Computed values

1. ZnRhF5 (C2/c), Ni on Rh's site, in the growth that favours it most: r2SCAN with HSE06 band edges (remark: further charges may be stable) formation energy with Fermi level in mid gap -0.43 eV
2. NaCl-type BaSe, yttrium at the barium position, defect formation energy minimized over growth conditions: r2SCAN+rVV10 with HSE06 band edges formation energy with Fermi level in mid gap -0.88 eV
3. ordered Cd0.125Zn0.875Se (F-43m, No. 216), indium at the cadmium position, defect formation energy minimized over growth conditions: r2SCAN with HSE06 band edges (remark: further charges may be stable) formation energy with Fermi level in mid gap -0.24 eV
4. Ba1 Sb2 Se4 (P2_1/c, No. 14), barium vacancy, 4e site at (0.16, 0.19, 0.11), most favorable growth conditions for the defect: r2SCAN+rVV10 with HSE06 band edges formation energy with Fermi level in mid gap 0.17 eV
5. Li3 Sb2 Sm1 (P-3m1, No. 164), antimony vacancy, defect formation energy minimized over growth conditions: r2SCAN with HSE06 band edges (remark: further charges may be stable) formation energy with Fermi level in mid gap 0.68 eV
6. In2 S2 Se2 Zn1 (P1, No. 1), nitrogen at the selenium position, 1a site (0.13, 0.64, 0.73), most favorable growth conditions for the defect: r2SCAN+rVV10 with HSE06 band edges formation energy with Fermi level in mid gap 3.05 eV
7. Ba1 O8 P2 Si1 (C2/m, No. 12), hydrogen interstitial defect, defect formation energy minimized over growth conditions: r2SCAN with HSE06 band edges formation energy with Fermi level in mid gap 1.98 eV
8. N1 O1 Ta1 (C2/m, No. 12), fluorine at the oxygen position, 4i site, fractional coordinates 0.14, 0, 0.51, growth regime where this defect forms most readily: r2SCAN with HSE06 band edges (remark: further charges may be stable) formation energy with Fermi level in mid gap -0.83 eV